Computed values

At the r2SCAN+rVV10 with HSE06 band edges level, monolayer BiOI on HfSiS (remark: this method failed a lab check: a barrier's change between two contacts, against spectra) shows a hole barrier of 2.07 eV.

At the r2SCAN with HSE06 band edges level, Ir3Be on amorphous SiO2 (remark: a learned potential made the glass; doubtful) shows a hole barrier of 4.637 eV.

At the r2SCAN with HSE06 band edges level, the Mn3Lu/a-Al2O3 interface (remark: a learned potential made the glass; doubtful) shows a hole barrier of 4.783 eV.

According to r2SCAN with HSE06 band edges, AlNi on amorphous ZrO2 (remark: a learned potential made the glass; doubtful) has a hole barrier of 4.02 eV.

At the r2SCAN with HSE06 band edges level, the Zr3W/a-Al2O3 interface (remark: a learned potential made the glass; doubtful) shows a hole barrier of 4.84 eV.

According to r2SCAN with HSE06 band edges, crystalline Ir3Pt on amorphous ZrO2 (remark: a learned potential made the glass; doubtful) has a hole barrier of 2.928 eV.

According to r2SCAN with HSE06 band edges, Ti3Cd on amorphous Al2O3 (remark: a learned potential made the glass; doubtful) has a hole barrier of 4.63 eV.

According to r2SCAN+rVV10 with HSE06 band edges, the hexagonal SrAg5 (0001)/cubic lead sulfide (100) interface (remark: this method failed a lab check: a barrier's change between two metals on one substrate) has a hole barrier of 0.796 eV.

According to r2SCAN with HSE06 band edges, crystalline Zr3NbN4 on amorphous HfSiO4 with 7 O/nm² between them (remark: a learned potential made the glass; doubtful) has a hole barrier of 3.797 eV.

At the r2SCAN+rVV10 with HSE06 band edges level, the cubic nickel monoaluminide (111)/eulytite-type bismuth germanate (110) interface (remark: this method failed a lab check: a barrier's change between two metals on one substrate) shows a hole barrier of 3.10 eV.

At the r2SCAN with HSE06 band edges level, the largely disordered LuMo/a-Al2O3 interface, with 7 interfacial O atoms per nm² (remark: a learned potential made the glass; doubtful) shows a hole barrier of 5.322 eV.

At the r2SCAN with HSE06 band edges level, the crystalline CuNi/a-HfSiO4 interface, with 2 interfacial O atoms per nm² (remark: a learned potential made the glass; doubtful) shows a hole barrier of 3.504 eV.

At the r2SCAN with HSE06 band edges level, the Ga3Ni/a-SiO2 interface (remark: a learned potential made the glass; doubtful) shows a hole barrier of 4.996 eV.

At the r2SCAN with HSE06 band edges level, crystalline TaZrC2 on amorphous Al2O3 with 4.5 O/nm² between them (remark: a learned potential made the glass; doubtful) shows a hole barrier of 4.358 eV.

At the r2SCAN with HSE06 band edges level, the crystalline CuPt/a-ZrO2 interface (remark: a learned potential made the glass; doubtful) shows a hole barrier of 2.90 eV.

At the r2SCAN+rVV10 with HSE06 band edges level, the fcc gold (100)/monoclinic Bi2In4S9 (100) interface (remark: this method failed a lab check: a barrier's change between two metals on one substrate) shows a hole barrier of 1.83 eV.

At the r2SCAN with hybrid band edges level, 4H-SiC covered by a-GeZnO3 (remark: a learned potential made the glass) shows a hole barrier of 2.558 eV.

At the r2SCAN with HSE06 band edges level, the crystalline TaVC2/a-HfSiO4 interface, with 7 interfacial O atoms per nm² (remark: a learned potential made the glass; doubtful) shows a hole barrier of 4.516 eV.

At the r2SCAN with HSE06 band edges level, the Ga3Ir/a-ZrO2 interface (remark: a learned potential made the glass; doubtful) shows a hole barrier of 4.13 eV.

At the r2SCAN with HSE06 band edges level, the CdCo/a-SiO2 interface (remark: a learned potential made the glass; doubtful) shows a hole barrier of 5.399 eV.

At the r2SCAN with HSE06 band edges level, the crystalline Au3W/a-Al2O3 interface, with 2 interfacial O atoms per nm² (remark: a learned potential made the glass; doubtful) shows a hole barrier of 3.195 eV.

According to r2SCAN with hybrid band edges, 4H-SiC covered by a-Be0.9Mg0.1O (remark: a learned potential made the glass) has a hole barrier of 2.696 eV.

According to r2SCAN with hybrid band edges, 4H-SiC covered by a-AlO0.33N0.78 (remark: a learned potential made the glass) has a hole barrier of 0.684 eV.

According to r2SCAN with HSE06 band edges, the largely disordered LuPt/a-Al2O3 interface, with 2 interfacial O atoms per nm² (remark: a learned potential made the glass; doubtful) has a hole barrier of 4.889 eV.

At the r2SCAN with HSE06 band edges level, the crystalline AgTa/a-Al2O3 interface, with 4.5 interfacial O atoms per nm² (remark: a learned potential made the glass; doubtful) shows a hole barrier of 4.156 eV.

According to r2SCAN with HSE06 band edges, the crystalline Ir3W/a-HfO2 interface (remark: a learned potential made the glass; doubtful) has a hole barrier of 3.29 eV.

According to r2SCAN with HSE06 band edges, the MoTa/a-HfSiO4 interface (remark: a learned potential made the glass; doubtful) has a hole barrier of 4.544 eV.

According to r2SCAN with HSE06 band edges, the ruthenium/a-ZrO2 interface (remark: a learned potential made the glass; doubtful) has a hole barrier of 3.498 eV.

According to r2SCAN with HSE06 band edges, the SrW/a-ZrO2 interface (remark: a learned potential made the glass; doubtful) has a hole barrier of 4.345 eV.

At the r2SCAN with HSE06 band edges level, the Pt3Au/a-ZrO2 interface (remark: a learned potential made the glass; doubtful) shows a hole barrier of 2.89 eV.

According to r2SCAN with hybrid band edges, amorphous Mg0.8Al0.2O0.67N0.29 on GaN (remark: a learned potential made the glass) has a hole barrier of 0.139 eV.

At the r2SCAN with HSE06 band edges level, the crystalline TaW/a-HfO2 interface, with 2 interfacial O atoms per nm² (remark: a learned potential made the glass; doubtful) shows a hole barrier of 3.926 eV.